* Sr₆TiO₈ (Fm3̄m), Co-on-Ti substitution: r2SCAN with HSE06 band edges (remark: further charges may be stable) double donor level (2+/1+) above E_v 0.50 eV, double donor level (2+/1+) below E_c 4.25 eV, donor level (1+/0) above E_v 1.25 eV, donor level (1+/0) below E_c 3.50 eV, acceptor level (0/1-) above E_v 1.96 eV, acceptor level (0/1-) below E_c 2.79 eV
* Pb2SnS2Te (P-3m1): PET-OMAD-S (machine-learned potential) V/N 27.3 Å³ per atom